Task: estimate the r²SCAN+rVV10 result for RhPdLiI6 (space group Fdd2).
Answer: density 5.66 g/cm³, energy above competing phases 76 meV/atom and cohesive energy 2.77 eV/atom

Task: estimate the r2SCAN meta-GGA result for AlMgLi5Si (space group R3m).
Answer: volume 16.5 Å³/atom